Computed values

tetragonal TaMn5Al4 (P4/mmm, #123) by r2SCAN meta-GGA => hull distance 44 meV atom⁻¹, atomisation energy per atom 4.09 eV/atom, D(EF) 0.39 per eV per atom, bare Sommerfeld coefficient 9.2 mJ/(mol K²), ρ_calc 6.47 g/cc, ΔEf with SOC -0.247 eV/atom
orthorhombic YIrGa (Pnma, #62) by r2SCAN meta-GGA => hull distance 0.0 meV atom⁻¹, atomisation energy per atom 5.64 eV/atom, D(EF) 0.54 per eV per atom, bare Sommerfeld coefficient 3.84 mJ/(mol K²), ρ_calc 10.25 g/cc, ΔEf with SOC -0.931 eV/atom